Computed values

Compound & Space group & Method & Result \\
\hline
Mo$_{2}$S$_{3}$Te & P3m1 & DFT-LDA & cell volume 111.4 Å³; number of formula units Z 1 \\
ZnGeSn$_{2}$N$_{4}$ & I-4 & CHGNet 0.3.0 (machine-learned potential) & volume of the conventional unit cell (Z = 2) 227.6 Å³ \\
SnGe$_{2}$Se$_{3}$ & I4/mmm & SevenNet-0 (machine-learned potential) & unit-cell volume (12 atoms) 298.7 Å³ \\
Y3CdTe4 & Pm-3m & GGA-PBE & cell volume 239.4 Å³; number of atoms in the cell 8 \\
SnSi$_{3}$ & Pmm2 & r2SCAN meta-GGA & unit cell volume 187.0 Å³; number of formula units Z 2 \\
Ti$_{5}$NiGa$_{4}$ & P4/mmm & r2SCAN meta-GGA & unit cell volume 150.2 Å³; number of formula units Z 1 \\
ZnPTe$_{3}$ & R-3 & rev-vdW-DF2 & cell volume (hexagonal axes) 847.1 Å³; number of atoms in the cell 30 \\
Ti$_{4}$NbN$_{4}$ & I4/m & r2SCAN meta-GGA & unit cell volume 191.8 Å³; number of formula units Z 2; volume per atom 10.66 Å³ \\
ScHfN$_{2}$ & P4/mmm & GGA-PBEsol & conventional cell volume (Z = 1) 44.84 Å³ \\
wurtzite indium monoantimonide & - & r2SCAN meta-GGA & cell volume V (Z = 2) 140.9 Å³ \\
Ac2H4Se & R-3m & r2SCAN meta-GGA & cell volume V (hexagonal axes, 21 atoms) 366.0 Å³; volume per atom 17.43 Å³ \\
Sc$_{5}$HfN$_{6}$ & C2/m & r2SCAN meta-GGA & unit cell volume (Z = 2) 272.9 Å³ \\
Ba$_{3}$YAl$_{2}$O$_{8}$ & P2/c & r2SCAN meta-GGA & volume of the unit cell (28 atoms) 444.6 Å³ \\
Cu$_{3}$AsS$_{4}$ & Fmm2 & PET-OMat-S (machine-learned potential) & cell volume V (32 atoms) 595.7 Å³ \\
Li2MgSi & F-43m & r2SCAN meta-GGA & unit cell volume 257.4 Å³; number of formula units Z 4 \\
Sm$_{2}$Ru$_{3}$Si$_{5}$ & P4/mnc & r2SCAN meta-GGA & unit cell volume (40 atoms) 658.8 Å³; volume per atom 16.47 Å³ \\